According to r2SCAN+rVV10 shifted to the HSE06 gap, Sr2CuCl6 (space group P21/c) has an absorption threshold for vertical transitions at α = 1 μm⁻¹ of 2.93 eV, a theoretical onset–gap separation (E$_{onset}$ − E$_{gap}$) of 0.11 eV, an absorption threshold for vertical transitions at α = 10 μm⁻¹ of 3.00 eV, a linear absorption coefficient (direct transitions, 589 nm) of 0.00 per μm and an ideal solar cell efficiency for a 0.5 μm thick absorber with direct absorption only of 2.9 %.
At the r2SCAN+U shifted to the HSE06 gap level, BaBe$_2$CoF$_8$ (space group C2/m) shows an absorption threshold for vertical transitions at α = 1 μm⁻¹ of 7.50 eV, a theoretical onset–gap separation (E$_{onset}$ − E$_{gap}$) of 2.29 eV, an absorption threshold for vertical transitions at α = 10 μm⁻¹ of 9.29 eV, a linear absorption coefficient (direct transitions, 589 nm) of 0.00 per μm and an ideal solar cell efficiency for a 0.5 μm thick absorber with direct absorption only of 0.0 %.
At the r2SCAN shifted to the HSE06 gap level, Pb2ZrTiO6 (space group I4mm) shows an absorption threshold for vertical transitions at α = 1 μm⁻¹ of 4.05 eV, a theoretical onset–gap separation (E$_{onset}$ − E$_{gap}$) of 0.64 eV, an absorption threshold for vertical transitions at α = 10 μm⁻¹ of 4.57 eV, a linear absorption coefficient (direct transitions, 589 nm) of 0.00 per μm and an ideal solar cell efficiency for a 0.5 μm thick absorber with direct absorption only of 0.0 %.
According to r2SCAN+U shifted to the HSE06 gap, 8H-barium manganite (space group P6$_3$/mmc) has an absorption threshold for vertical transitions at α = 1 μm⁻¹ of 3.69 eV, a theoretical onset–gap separation (E$_{onset}$ − E$_{gap}$) of 0.21 eV, an absorption threshold for vertical transitions at α = 10 μm⁻¹ of 3.77 eV, a linear absorption coefficient (direct transitions, 589 nm) of 0.00 per μm and an ideal solar cell efficiency for a 0.5 μm thick absorber with direct absorption only of 0.6 %.
At the r2SCAN+U+rVV10 shifted to the HSE06 gap level, KCdMnBr5 (space group C2/c) shows an absorption threshold for vertical transitions at α = 1 μm⁻¹ of 3.97 eV, a theoretical onset–gap separation (E$_{onset}$ − E$_{gap}$) of 0.13 eV, an absorption threshold for vertical transitions at α = 10 μm⁻¹ of 4.52 eV, a linear absorption coefficient (direct transitions, 589 nm) of 0.00 per μm and an ideal solar cell efficiency for a 0.5 μm thick absorber with direct absorption only of 0.0 %.
At the r2SCAN shifted to the HSE06 gap level, F$_5$NaORb$_2$Sn (space group I4mm) shows an absorption threshold for vertical transitions at α = 1 μm⁻¹ of 4.74 eV, a theoretical onset–gap separation (E$_{onset}$ − E$_{gap}$) of 0.11 eV, an absorption threshold for vertical transitions at α = 10 μm⁻¹ of 7.33 eV, a linear absorption coefficient (direct transitions, 589 nm) of 0.00 per μm and an ideal solar cell efficiency for a 0.5 μm thick absorber with direct absorption only of 0.0 %.
At the r2SCAN shifted to the HSE06 gap level, Cs₃Rb₂KF₆ (space group No. 12) shows an absorption threshold for vertical transitions at α = 1 μm⁻¹ of 7.74 eV, a theoretical onset–gap separation (E$_{onset}$ − E$_{gap}$) of 0.23 eV, an absorption threshold for vertical transitions at α = 10 μm⁻¹ of 8.49 eV, a linear absorption coefficient (direct transitions, 589 nm) of 0.00 per μm and an ideal solar cell efficiency for a 0.5 μm thick absorber with direct absorption only of 0.0 %.
According to r2SCAN+rVV10 shifted to the HSE06 gap, Br$_6$CaRb$_4$ (space group R$\bar{3}$c) has an absorption threshold for vertical transitions at α = 1 μm⁻¹ of 5.57 eV, a theoretical onset–gap separation (E$_{onset}$ − E$_{gap}$) of 0.03 eV, an absorption threshold for vertical transitions at α = 10 μm⁻¹ of 6.41 eV, a linear absorption coefficient (direct transitions, 589 nm) of 0.00 per μm and an ideal solar cell efficiency for a 0.5 μm thick absorber with direct absorption only of 0.0 %.